Simulation summary

- K2AgSb in Cmcm: r2SCAN+rVV10 electrons per atom (filled shells, K 3p) 6.0, band centre from the valence band top (filled shells, K 3p) -14.55 eV, electrons per atom (filled shells, Ag 4d) 9.9, band centre from the valence band top (filled shells, Ag 4d) -3.93 eV, electrons per atom (filled shells, Sb 5s) 1.7, band centre from the valence band top (filled shells, Sb 5s) -8.19 eV
- cubic AlNY3 in No. 221: r2SCAN electrons per atom (filled shells, Y 4d) 1.9, band centre from the Fermi level (filled shells, Y 4d) -2.31 eV, electrons per atom (filled shells, Al 3p) 2.5, band centre from the Fermi level (filled shells, Al 3p) -1.74 eV, electrons per atom (filled shells, N 2p) 4.1, band centre from the Fermi level (filled shells, N 2p) -3.98 eV
- orthorhombic C8H7BF3K in No. 29: r2SCAN+rVV10 electrons per atom (filled shells, K 3p) 6.0, band centre from the valence band top (filled shells, K 3p) -12.14 eV, electrons per atom (filled shells, B 2p) 1.0, band centre from the valence band top (filled shells, B 2p) -6.27 eV, electrons per atom (filled shells, C 2p) 2.9, band centre from the valence band top (filled shells, C 2p) -4.11 eV
- orthorhombic Ga4Sr3 in No. 63: r2SCAN electrons per atom (filled shells, Ga 4s) 1.3, band centre from the Fermi level (filled shells, Ga 4s) -6.00 eV, electrons per atom (filled shells, Ga 4p) 2.6, band centre from the Fermi level (filled shells, Ga 4p) -1.98 eV
- orthorhombic Ag4GaSn in No. 74: r2SCAN electrons per atom (filled shells, Sn 5s) 1.7, band centre from the Fermi level (filled shells, Sn 5s) -7.18 eV, electrons per atom (filled shells, Sn 5p) 2.9, band centre from the Fermi level (filled shells, Sn 5p) -3.36 eV
- orthorhombic AlSi3Sr2 in No. 44: r2SCAN electrons per atom (filled shells, Al 3p) 2.5, band centre from the Fermi level (filled shells, Al 3p) -2.81 eV, electrons per atom (filled shells, Si 3p) 3.3, band centre from the Fermi level (filled shells, Si 3p) -2.92 eV
- triclinic As4Bi6HgO20 in No. 2: r2SCAN electrons per atom (filled shells, As 4s) 0.5, band centre from the valence band top (filled shells, As 4s) -8.38 eV, electrons per atom (filled shells, As 4p) 1.2, band centre from the valence band top (filled shells, As 4p) -4.70 eV, electrons per atom (filled shells, O 2p) 5.0, band centre from the valence band top (filled shells, O 2p) -2.45 eV
- rhombohedral Ba3Gd4O9 in No. 155: r2SCAN electrons per atom (filled shells, O 2p) 5.0, band centre from the valence band top (filled shells, O 2p) -1.34 eV
- orthorhombic MnScSn2Te5 in No. 36: r2SCAN+rVV10 electrons per atom (filled shells, Mn 3d) 5.4, band centre from the Fermi level (filled shells, Mn 3d) -3.17 eV, electrons per atom (filled shells, Sc 3d) 1.7, band centre from the Fermi level (filled shells, Sc 3d) -1.92 eV, electrons per atom (filled shells, Sn 5s) 1.8, band centre from the Fermi level (filled shells, Sn 5s) -5.95 eV
- rhombohedral Cs2O12Te3U in No. 166: r2SCAN electrons per atom (filled shells, Te 5s) 0.8, band centre from the Fermi level (filled shells, Te 5s) -11.12 eV, electrons per atom (filled shells, Te 5p) 1.2, band centre from the Fermi level (filled shells, Te 5p) -7.76 eV, electrons per atom (filled shells, O 2p) 4.8, band centre from the Fermi level (filled shells, O 2p) -4.53 eV
- orthorhombic AlO4Ta in No. 65: r2SCAN electrons per atom (filled shells, Al 3p) 0.6, band centre from the valence band top (filled shells, Al 3p) -4.30 eV, electrons per atom (filled shells, Ta 5d) 2.3, band centre from the valence band top (filled shells, Ta 5d) -4.54 eV, electrons per atom (filled shells, O 2p) 5.0, band centre from the valence band top (filled shells, O 2p) -3.07 eV
- monoclinic Cl6GaIr in No. 5: r2SCAN+rVV10 electrons per atom (filled shells, Ga 4s) 0.9, band centre from the valence band top (filled shells, Ga 4s) -8.19 eV, electrons per atom (filled shells, Ga 4p) 1.5, electrons per atom (filled shells, Ir 5d) 7.4, band centre from the valence band top (filled shells, Ir 5d) -2.33 eV, electrons per atom (filled shells, Cl 3p) 5.3
- hexagonal AlCuTi in No. 189: r2SCAN electrons per atom (filled shells, Ti 3d) 3.0, band centre from the Fermi level (filled shells, Ti 3d) -1.70 eV, electrons per atom (filled shells, Cu 3d) 9.6, band centre from the Fermi level (filled shells, Cu 3d) -3.87 eV, electrons per atom (filled shells, Al 3p) 2.6, band centre from the Fermi level (filled shells, Al 3p) -3.26 eV
- cubic AlLa7 in No. 225: r2SCAN electrons per atom (filled shells, La 5d) 2.3, band centre from the Fermi level (filled shells, La 5d) -1.01 eV, electrons per atom (filled shells, La 4f) 0.1, band centre from the Fermi level (filled shells, La 4f) -0.63 eV, electrons per atom (filled shells, Al 3p) 2.0, band centre from the Fermi level (filled shells, Al 3p) -1.41 eV
- monoclinic C12H12Br2CuN2 in No. 15: r2SCAN+rVV10 electrons per atom (filled shells, C 2p) 2.7, band centre from the valence band top (filled shells, C 2p) -5.48 eV, electrons per atom (filled shells, Br 4p) 5.6, band centre from the valence band top (filled shells, Br 4p) -1.47 eV
- C2H3N3O5SZn2 in Pnma: r2SCAN+rVV10 electrons per atom (filled shells, Zn 3d) 9.9, band centre from the valence band top (filled shells, Zn 3d) -4.40 eV, electrons per atom (filled shells, C 2p) 2.5, band centre from the valence band top (filled shells, C 2p) -5.29 eV, electrons per atom (filled shells, O 2p) 5.0, band centre from the valence band top (filled shells, O 2p) -3.42 eV
- monoclinic ordered Ba0.5Sr0.5Sb in No. 8: r2SCAN+rVV10 electrons per atom (filled shells, Ba 5p) 6.0, band centre from the Fermi level (filled shells, Ba 5p) -13.97 eV, electrons per atom (filled shells, Sb 5s) 1.8, band centre from the Fermi level (filled shells, Sb 5s) -9.03 eV, electrons per atom (filled shells, Sb 5p) 4.4, band centre from the Fermi level (filled shells, Sb 5p) -2.20 eV
- orthorhombic CuKS3Th in No. 63: r2SCAN electrons per atom (filled shells, K 3p) 6.0, band centre from the valence band top (filled shells, K 3p) -13.41 eV, electrons per atom (filled shells, Cu 3d) 9.7, band centre from the valence band top (filled shells, Cu 3d) -1.51 eV, electrons per atom (filled shells, Th 6d) 2.3, electrons per atom (filled shells, Th 5f) 0.7
- monoclinic C16H12Cl2F2N2 in No. 14: r2SCAN+rVV10 electrons per atom (filled shells, Cl 3p) 5.0, band centre from the valence band top (filled shells, Cl 3p) -3.08 eV, electrons per atom (filled shells, F 2p) 5.2, band centre from the valence band top (filled shells, F 2p) -5.90 eV
- monoclinic N3S3Sc2Zr4 in No. 15: r2SCAN electrons per atom (filled shells, S 3p) 4.7, band centre from the Fermi level (filled shells, S 3p) -5.41 eV
- monoclinic AlCs3S3 in No. 14: r2SCAN+rVV10 electrons per atom (filled shells, Cs 5p) 5.9, band centre from the valence band top (filled shells, Cs 5p) -8.01 eV, electrons per atom (filled shells, Al 3p) 1.7, electrons per atom (filled shells, S 3p) 5.1, band centre from the valence band top (filled shells, S 3p) -1.17 eV
- LaCuGa11 in C2/m: r2SCAN electrons per atom (filled shells, Ga 4s) 1.1, band centre from the Fermi level (filled shells, Ga 4s) -5.83 eV, electrons per atom (filled shells, Ga 4p) 1.9, band centre from the Fermi level (filled shells, Ga 4p) -4.24 eV
- monoclinic Cu2GeNiO4 in No. 10: r2SCAN+U electrons per atom (filled shells, Ge 4p) 0.9, band centre from the valence band top (filled shells, Ge 4p) -6.93 eV, electrons per atom (filled shells, O 2p) 5.1, band centre from the valence band top (filled shells, O 2p) -5.16 eV
- orthorhombic FI2La2N in No. 72: r2SCAN+rVV10 electrons per atom (filled shells, La 5d) 1.5, band centre from the valence band top (filled shells, La 5d) -2.66 eV, electrons per atom (filled shells, La 4f) 0.2, band centre from the valence band top (filled shells, La 4f) -1.19 eV, electrons per atom (filled shells, N 2p) 3.8, band centre from the valence band top (filled shells, N 2p) -0.87 eV
- tetragonal Ac4LaN5 in No. 79: r2SCAN electrons per atom (filled shells, Ac 5f) 0.4, band centre from the valence band top (filled shells, Ac 5f) -2.36 eV, electrons per atom (filled shells, N 2p) 3.9, band centre from the valence band top (filled shells, N 2p) -1.60 eV
- Fe2MnGa in Immm: r2SCAN electrons per atom (filled shells, Ga 4p) 2.8, band centre from the Fermi level (filled shells, Ga 4p) -3.66 eV
- trigonal Ga3Pt2 in No. 164: r2SCAN electrons per atom (filled shells, Pt 5d) 9.0, band centre from the Fermi level (filled shells, Pt 5d) -4.09 eV, electrons per atom (filled shells, Ga 4s) 1.1, band centre from the Fermi level (filled shells, Ga 4s) -7.33 eV, electrons per atom (filled shells, Ga 4p) 2.1, band centre from the Fermi level (filled shells, Ga 4p) -4.47 eV
- cubic P2Pt6Sr in No. 205: r2SCAN electrons per atom (filled shells, Pt 5d) 9.0, band centre from the Fermi level (filled shells, Pt 5d) -3.43 eV, electrons per atom (filled shells, P 3p) 3.5, band centre from the Fermi level (filled shells, P 3p) -5.72 eV
- hexagonal Au2La3Sb3 in No. 194: r2SCAN+rVV10 electrons per atom (filled shells, La 5d) 2.1, band centre from the Fermi level (filled shells, La 5d) -2.80 eV, electrons per atom (filled shells, La 4f) 0.2, band centre from the Fermi level (filled shells, La 4f) -2.18 eV, electrons per atom (filled shells, Au 5d) 9.6, band centre from the Fermi level (filled shells, Au 5d) -5.22 eV
- tetragonal Ge3Ir4La2Sb in No. 115: r2SCAN electrons per atom (filled shells, Sb 5p) 3.1, band centre from the Fermi level (filled shells, Sb 5p) -4.46 eV
- Hf3NbFe2 in P4/mmm: r2SCAN electrons per atom (filled shells, Hf 5d) 3.1, band centre from the Fermi level (filled shells, Hf 5d) -2.10 eV, electrons per atom (filled shells, Nb 4d) 4.4, band centre from the Fermi level (filled shells, Nb 4d) -1.61 eV, electrons per atom (filled shells, Fe 3d) 6.9, band centre from the Fermi level (filled shells, Fe 3d) -1.58 eV
- monoclinic La4Rh2Ru in No. 12: r2SCAN electrons per atom (filled shells, Rh 4d) 8.3, band centre from the Fermi level (filled shells, Rh 4d) -2.39 eV